[MACE-MPA-0 (machine-learned potential)] TiVS2 [P-3m1]: energy relative to the P-31m order = 10.73 meV/atom